Calculated properties

With r2SCAN, we obtain for Mn₃Mo₃B₄ in No. 38 a unit cell volume of 205.4 Å³ and a number of formula units Z of 2.
Calculations on CsRu4Al2As2 in P4/mmm with r2SCAN yield a unit cell volume (9 atoms) of 176.8 Å³.
With HSE06, we obtain for Ag₃B₅O₉ in No. 19 a unit cell volume (Z = 4) of 718.8 Å³.
Calculations on 2H-CuAlO2 in P63/mmc with LDA yield a conventional cell volume (8 atoms) of 76.74 Å³ and a volume per atom of 9.592 Å³.
Calculations on Ga₃InP₂As₂ in No. 1 with PET-MAD-S 1.6+D3(BJ) (machine-learned potential) yield a volume of the conventional unit cell (8 atoms) of 179.8 Å³.
Calculations on PtFe₆Ge in No. 123 with SevenNet-l3i5 (machine-learned potential) (remark: doubtful: it relaxed to a cell whose proportions differ from the given one's by over 8%) yield a unit cell volume of 102.2 Å³ and a number of atoms in the cell of 8.
Calculations on RhMoTa₂ in No. 225 with r2SCAN yield a volume of the unit cell of 259.2 Å³ and a number of atoms in the cell of 16.
Calculations on WMo11 in Immm with r2SCAN yield a unit-cell volume of 375.6 Å³ and a number of formula units Z of 2.
With SevenNet-0 (machine-learned potential), we obtain for Ni₃IrSi₄ in No. 6 a volume of the unit cell of 102.2 Å³ and a number of atoms in the cell of 8.
Calculations on Rh₂RuTi in No. 123 with LDA yield a unit cell volume of 53.80 Å³ and a number of atoms in the cell of 4.
Calculations on GaNaSe₂ in No. 122 with r2SCAN yield a conventional cell volume of 422.6 Å³ and a number of atoms in the cell of 16.
Calculations on powellite (MoCaO₄) with r2SCAN yield a volume of the unit cell (24 atoms) of 310.9 Å³.
Calculations on Sr2CoGa2O6 in C2/m with PBEsol yield a cell volume V (22 atoms) of 297.9 Å³.
Calculations on Rh₁₅Mn₁₆MoSi₁₆ in No. 8 with r2SCAN yield a conventional cell volume (Z = 2) of 1339 Å³.
With PBEsol, we obtain for SnSi2CGe2 in I-4m2 a unit cell volume (Z = 2) of 226.1 Å³.
With PBEsol, we obtain for GeSe₂O₆ in No. 14 a unit-cell volume (Z = 2) of 252.1 Å³.
With r2SCAN, we obtain for B2 CaCd in Pm-3m a unit cell volume (2 atoms) of 55.79 Å³.
With r2SCAN+D4, we obtain for AlI2Br in C2/m a unit cell volume (Z = 4) of 655.5 Å³ and a volume per atom of 40.97 Å³.
With r2SCAN, we obtain for CoVSb in No. 216 a cell volume V (12 atoms) of 196.3 Å³.
Calculations on Ti₂SiAs₃ in No. 115 with PBE yield a volume of the unit cell (Z = 1) of 98.16 Å³ and a volume per atom of 16.36 Å³.
Calculations on CoIn₂Ag₃O₆ in No. 12 with r2SCAN yield a cell volume V of 321.0 Å³ and a number of atoms in the cell of 24.
With r2SCAN, we obtain for Li4PtAg4Sn3 in P31m a volume of the unit cell (36 atoms) of 624.6 Å³ and a volume per atom of 17.35 Å³.
Calculations on MoW₂Ta₃ in No. 65 with PBEsol yield a unit cell volume of 197.6 Å³, a number of atoms in the cell of 12 and a volume per atom of 16.46 Å³.
With bond-order (force field), we obtain for Cd4SeTe3 in P3m1 a conventional cell volume of 258.6 Å³ and a number of formula units Z of 1.
Calculations on SnGeSi2O8 in P1 with PBE yield a cell volume V of 211.8 Å³ and a number of formula units Z of 1.
With r2SCAN, we obtain for SnPb₄S₅ in No. 12 a unit cell volume of 524.9 Å³ and a number of formula units Z of 2.
Calculations on ZnCr₅N₂ in No. 12 with r2SCAN yield a conventional cell volume (Z = 2) of 189.9 Å³.
With r2SCAN, we obtain for baghdadite (ZrCa₃Si₂O₉) a unit cell volume (Z = 4) of 782.4 Å³ and a volume per atom of 13.04 Å³.
Calculations on SnMg₂SiN₄ in No. 7 with PBEsol yield a volume of the conventional unit cell of 195.5 Å³, a number of atoms in the cell of 16 and a volume per atom of 12.22 Å³.
With r2SCAN+rVV10, we obtain for Ba₅P₄ in No. 64 a unit cell volume of 1162 Å³ and a number of atoms in the cell of 36.
Calculations on SnSe₃ in No. 123 with vdW-DF3-opt1 yield a unit cell volume of 97.14 Å³, a number of atoms in the cell of 4 and a volume per atom of 24.28 Å³.
With N12, we obtain for CuIrN₄ in No. 65 a unit cell volume of 121.9 Å³ and a number of formula units Z of 2.